CsPH2 (Imm2) was studied in r2SCAN+rVV10 (remark: elastically unstable), where its density equals 2.68 g/cm³.
Ti2FeB2 (Cmmm) was studied in r2SCAN meta-GGA, where its computed band gap equals 0.0 eV.
Within r2SCAN + SOC, Tl2CdGeO4 (Pmn2_1) is found to have a valence spin splitting of 0.00 meV, a valence spin splitting coefficient α of 0.14 eV Å and a conduction spin splitting of 0.00 meV.
The (10-10) surface of Cs2S2O6 (caesium dithionate) (P6_3mc) (outermost layer half a plane of Cs, subsurface O, from the bulk band edges) was studied in HSE06 hybrid DFT, where its surface ionization energy equals 6.6 eV.
Zn4GeSb4 (P-43m) was studied in r2SCAN+D4, where its magnetic moment equals 0.0 μB/atom.
Hf4Co7Ge6 (Im-3m) was studied in r2SCAN meta-GGA, where its log moment slope with log volume equals 4.05 and its hydrostatic bulk modulus equals 174 GPa.
Within HSE06 hybrid DFT, Rb2PdWS4 (Fddd) is found to have a computed least direct gap of 2.00 eV, a computed band gap with spin-orbit coupling of 1.66 eV and a computed least direct gap with spin-orbit coupling of 1.97 eV.
Ni0.5W0.28B0.22 metallic glass was studied in r2SCAN meta-GGA (remark: a learned potential made the glass), where its harmonic heat capacity (100 K) equals 0.145 J/(g K), its harmonic heat capacity (150 K) equals 0.195 J/(g K), its harmonic heat capacity (200 K) equals 0.226 J/(g K), its harmonic heat capacity (250 K) equals 0.245 J/(g K), its harmonic heat capacity (300 K) equals 0.258 J/(g K) and its harmonic heat capacity (400 K) equals 0.274 J/(g K).
NbRuPd2 (Pmma) was studied in r2SCAN meta-GGA, where its volume equals 15 Å³/atom.
Zr4Ge2CN (P-3m1) was studied in r2SCAN meta-GGA, where its states at the Fermi level equals 0.39 per eV per atom.
Cu2ZnSnSe2S2 (Fmm2) was studied in r2SCAN meta-GGA, where its bulk over shear modulus equals 2.42, its longitudinal sound speed equals 4.59 km/s, its transverse sound speed equals 2.37 km/s, its mean sound speed equals 2.65 km/s, its Debye temperature equals 284 K and its minimum lattice thermal conductivity equals 0.67 W/(m K).
La8PdCu2 (C2/m) was studied in r2SCAN meta-GGA, where its mean Bader basin volume (La) equals 29.8 Å³, its mean Bader basin volume (Pd) equals 34.0 Å³ and its mean Bader basin volume (Cu) equals 28.9 Å³.
K2LiCdBr5 (Cmc2_1) was studied in r2SCAN+rVV10 shifted to the HSE06 gap, where its refractive index at 589 nm (along a) equals 1.82, its refractive index at 589 nm (along b) equals 1.83 and its refractive index at 589 nm (along c) equals 1.80.
Ta6Mo5Mn (Immm) was studied in r2SCAN meta-GGA, where its electrons per atom (filled shells, Ta 5d) equals 3.9, its band centre from the Fermi level (filled shells, Ta 5d) equals -2.19 eV, its electrons per atom (filled shells, Mo 4d) equals 5.4, its band centre from the Fermi level (filled shells, Mo 4d) equals -2.09 eV, its electrons per atom (filled shells, Mn 3d) equals 5.6 and its band centre from the Fermi level (filled shells, Mn 3d) equals -2.49 eV.
Th3P4(100) with a Sr2TiO4(001) overlayer was studied in r2SCAN+rVV10, where its work of separation equals 1.24 J/m², its shortest distance across equals 2.21 Å and its interface dipole equals -2.14 eV.
YPt2In (P2_1/m) was studied in r2SCAN meta-GGA, where its unscreened plasma energy of free electrons equals 4.57 eV, its least unscreened plasma energy over polarisations equals 3.08 eV, its lowest plasmon equals 12.53 eV, its plasmonic quality −ε1/ε2 at 633 nm equals 0.18, its sunlight absorbed by an opaque piece equals 37 % and its daylight through a 10 nm film equals 25 %.